Ni(111) on SrO-ended SrTiO3(001) (cubic perovskite structure); r2SCAN+rVV10 with HSE06 band edges; Schottky barrier height for electrons 0.95 eV
platinum(111)/HoTl(100), lattice match 4; r2SCAN+rVV10; interfacial work of separation 5.10 J m⁻²; d_min (film–substrate) 2.59 Å; contact potential difference Φ(film) − Φ(substrate) 2.36 eV
orthorhombic Rh5PdZn6 [Cmmm, no. 65]; r²SCAN; unscreened Drude plasma frequency ħω_p 6.12 eV; minimum unscreened plasma energy over polarizations 5.86 eV; lowest plasmon energy ħω_pl 19.19 eV; Q_LSP (−ε′/ε″) at 633 nm 0.08; solar absorptance α_s (opaque) 37 %; light transmittance τ_v of a 10 nm layer 29 %
orthorhombic Cd3BeO4 [Pmn21, no. 31], positive charge carriers (holes); r2SCAN + spin-orbit coupling (remark: The undoped crystal's own electrons and holes change the coefficient by 10 μV/K or more up to 10¹⁹ per cm³ at 900 K, and the second set's often at heavier doping and lower temperature too. Those values, of which some even have their sign reversed, hang on the gap, and on giving electrons and holes the same relaxation time. r2SCAN usually makes a gap too narrow. HSE06 gives these bands a gap of 1.84 eV); peak relaxation-time-normalized power factor at 300 K 13 ×10¹⁰ W/(m K² s); peak relaxation-time-normalized power factor at 600 K 28 ×10¹⁰ W/(m K² s); peak relaxation-time-normalized power factor at 900 K 34 ×10¹⁰ W/(m K² s)
tetragonal SrCuNb2O6F [I-4m2, no. 119]; r2SCAN shifted to the HSE06 gap; ordinary index n_o at 589 nm (E ⊥ c) 2.17; refractive index along the c axis at 589 nm 2.35
tetragonal Co2CuIn7 [I4/mmm, no. 139]; r2SCAN+rVV10; largest site-resolved magnetic moment 1.26 μ_B; J_s 0.00 T; magnitude of the spin polarization at the Fermi level 0.00 %; energy by which FM order is favored over the best competing order -29 meV per magnetic atom
rhombohedral ordered Sn0.375Si0.625 [R3m, no. 160], under an applied pressure of 8 GPa; PBEsol; near-Fermi-level density of states (DOS, window half-width ≈ 0.2 eV) 0.074 states/eV per atom
monoclinic Tl3Sb2AsTe6 [C2/m, no. 12]; r2SCAN+rVV10 shifted to the HSE06 gap; calculated optical absorption onset relative to E_g 0.45 eV; direct absorption edge (α = 10 μm⁻¹) 1.22 eV; 589 nm absorption coefficient due to k-conserving transitions 130 per μm; ideal solar cell efficiency for a 0.5 μm thick absorber with direct absorption only 8.6 %
monoclinic CoInTiTe3 [P21/m, no. 11]; r2SCAN+rVV10; energy above hull (E_hull) 122 meV atom⁻¹; cohesive energy per atom 3.78 eV atom⁻¹; mass per unit volume 6.40 g/cm3; ΔE_f with SOC -0.431 eV atom⁻¹
RhO2 [P42/mnm]; r²SCAN; rigidity modulus 87.8 GPa; modulus of elasticity in tension 236 GPa; lateral contraction ratio ν 0.35; mass per unit volume 7.18 g/cm3; inverse volume compressibility 251 GPa; elastic anisotropy (universal index) 6.5; vs lab value: density 7.19 g/cm³
monoclinic La2Mg6Ag [C2/m, no. 12]; r²SCAN; intensity reflection coefficient at 450 nm 52 %; intensity reflection coefficient at 550 nm 63 %; intensity reflection coefficient at 633 nm 65 %; intensity reflection coefficient at 650 nm 64 %
CsCd4P3 [P4/mmm]; r2SCAN+rVV10; first-neighbor distance r(Cd–P) 2.61 Å; first-neighbor distance r(Cs–P) 3.80 Å